Calculated properties

formula	space group	theory	result
Tl	Fm-3m	CHGNet 0.3.0 (machine-learned potential)	conventional cell volume (4 atoms) 126.4 Å³
SiSn	C2/c	PET-OMAD-S (machine-learned potential)	volume of the unit cell 423.5 Å³; number of formula units Z 8
Li2BiNbO6	P4/m	MACE-MPA-0 (machine-learned potential)	unit cell volume (Z = 1) 126.1 Å³; volume per atom 12.61 Å³
Ca3Ag2	P-3m1	optPBE-vdW	volume of the unit cell 151.2 Å³; number of formula units Z 1; volume per atom 30.24 Å³